| formula | space group | theory | volume [Å³/atom] |
|---|---|---|---|
| CaGaF5 | C2/c | r2SCAN | 14.0 |